Computed values

formula & space group & functional & result \\
\hline
In$_{2}$ScGaN$_{4}$ & No. 8 & MACE-MPA-0 (machine-learned potential) & volume of the conventional unit cell (16 atoms) 189.4 Å³; volume per atom 11.84 Å³ \\
InAuPd$_{4}$ & No. 12 & MACE-MPA-0 (machine-learned potential) & volume of the conventional unit cell 198.4 Å³; number of atoms in the cell 12 \\
wurtsalt ZrZnN$_{2}$ & - & DFT-r2SCAN & volume of the conventional unit cell 49.12 Å³; number of atoms in the cell 4 \\
Sn$_{2}$HfSiO$_{8}$ & No. 156 & SevenNet-0 (machine-learned potential) & volume of the conventional unit cell 314.1 Å³; number of atoms in the cell 12; volume per atom 26.18 Å³ \\
Al$_{2}$Li$_{3}$PdZr$_{2}$ & No. 156 & DFT-r2SCAN & volume of the conventional unit cell (Z = 1) 135.0 Å³ \\
TaUBiO$_{6}$ & No. 2 & DFT-PBEsol & volume of the conventional unit cell (18 atoms) 237.4 Å³ \\
BaWON2 & Pc & DFT-r2SCAN & volume of the conventional unit cell (Z = 2) 144.4 Å³ \\
PF$_{3}$ & No. 40 & r2SCAN+D3(BJ)-ATM & volume of the conventional unit cell (Z = 4) 277.7 Å³ \\
chalcopyrite CdGeP$_{2}$ & No. 122 & SevenNet-l3i5 (machine-learned potential) & volume of the conventional unit cell 370.8 Å³; number of formula units Z 4; volume per atom 23.17 Å³ \\
Cs2Co2O5 & P63 & r2SCAN+U & volume of the conventional unit cell (Z = 2) 416.0 Å³ \\
SrYSc4Ga2Si2S2 & Pmmn & DFT-r2SCAN & volume of the conventional unit cell (24 atoms) 495.8 Å³; volume per atom 20.66 Å³ \\
GaLaSe$_{2}$ & No. 6 & DFT-r2SCAN & volume of the conventional unit cell (4 atoms) 99.96 Å³ \\
PdSrSb & No. 187 & rev-vdW-DF2 & volume of the conventional unit cell 81.95 Å³; number of formula units Z 1 \\
Zr$_{4}$Ca$_{3}$As$_{3}$ & No. 129 & DFT-r2SCAN & volume of the conventional unit cell (80 atoms) 1870 Å³ \\
Cr$_{3}$VB$_{3}$C & No. 38 & DFT-PBEsol & volume of the conventional unit cell (16 atoms) 130.8 Å³; volume per atom 8.174 Å³ \\
LuKO$_{2}$ & No. 194 & MACE-MPA-0 (machine-learned potential) & volume of the conventional unit cell (Z = 2) 124.1 Å³ \\
VSc$_{4}$P$_{5}$ & No. 71 & DFT-PBEsol & volume of the conventional unit cell (20 atoms) 342.6 Å³; volume per atom 17.13 Å³ \\
CrP$_{5}$O$_{15}$ & No. 7 & r2SCAN+U+rVV10 & volume of the conventional unit cell (42 atoms) 557.8 Å³ \\
AlMn$_{8}$Zr$_{3}$ & No. 156 & DFT-r2SCAN & volume of the conventional unit cell (Z = 1) 190.1 Å³ \\
FeAu5 & C2/m & DFT-PBEsol & volume of the conventional unit cell (Z = 2) 195.4 Å³ \\
Sr3SiO5 & P4/ncc & DFT-PBEsol & volume of the conventional unit cell 515.5 Å³; number of atoms in the cell 36 \\
RuTa$_{3}$Zr$_{2}$ & No. 194 & DFT-r2SCAN & volume of the conventional unit cell 231.2 Å³; number of atoms in the cell 12 \\
C$_{6}$H$_{18}$Si$_{2}$S & No. 15 & rVV10 & volume of the conventional unit cell (Z = 4) 1065 Å³ \\
Zr2Rh6B & Fm-3m & DFT-r2SCAN & volume of the conventional unit cell (36 atoms) 514.8 Å³; volume per atom 14.30 Å³ \\